| compound | symmetry | system | functional | remark | result | measured |
|---|---|---|---|---|---|---|
| PbS | R3m | - | TASK | - | hole conductivity effective mass (directional harmonic mean) 0.672 mₑ | PbS (Fm-3m): hole mass 0.1 m_e (approximate) |
| C10H8Br2F2N2Pd | P-1 | at 1 GPa | HSEsol | doubtful | hole conductivity effective mass (directional harmonic mean) 1.753 mₑ | - |
| ScAlO3 | Pm-3m | - | PBEsol | - | hole conductivity effective mass (directional harmonic mean) 0.629 mₑ; Voigt–Reuss–Hill shear modulus 139.1 GPa; Young's modulus (Voigt–Reuss–Hill average) 343.6 GPa; stiffness matrix element C11 421.8 GPa; stiffness matrix element C12 113.9 GPa; stiffness matrix element C44 129.9 GPa | ScAlO3 (perovskite, Pnma): shear modulus 140 GPa (isotropic aggregate value) |
| LuI3 | P63/m | +3.6% shear strain between [0001] and [11-20] | rev-vdW-DF2 | - | hole conductivity effective mass (directional harmonic mean) 0.446 mₑ; strain energy 1.636 meV atom⁻¹; shear stress σ_s 0.353 GPa | - |
| Zn4SSe2Te | Amm2 | - | vdW-DF3-opt1 | - | hole conductivity effective mass (directional harmonic mean) 0.187 mₑ | - |
| Ba3SiSeS3O | R3m | - | r²SCAN | doubtful: two programs disagree under PBEsol | hole conductivity effective mass (directional harmonic mean) 1.019 mₑ | - |
| CsYIn2Cl6 | R3 | - | LDA | doubtful: it relaxed to a cell whose proportions differ from the given one's by over 8% | hole conductivity effective mass (directional harmonic mean) 1.821 mₑ | - |
| MgHg2Se3 | Cc | - | TM | - | hole conductivity effective mass (directional harmonic mean) 0.163 mₑ | - |
| ordered ZnS0.2Te0.8 | R3m | - | r²SCAN-L | - | hole conductivity effective mass (directional harmonic mean) 0.260 mₑ | - |
| LaH2Br | R-3m | lattice parameters set to LaH2I values | r²SCAN+D3(BJ) | - | hole conductivity effective mass (directional harmonic mean) 0.600 mₑ; stiffness matrix element C11 87.80 GPa; stiffness matrix element C12 20.16 GPa; stiffness matrix element C13 -2.61 GPa; stiffness matrix element C33 -4.12 GPa | - |
| SrO | Pm-3m | at 10 GPa | r²SCAN | doubtful | hole conductivity effective mass (directional harmonic mean) 0.814 mₑ | - |
| ordered Ga0.8Al0.2P | I-4m2 | - | HLE16 | - | hole conductivity effective mass (directional harmonic mean) 0.303 mₑ | - |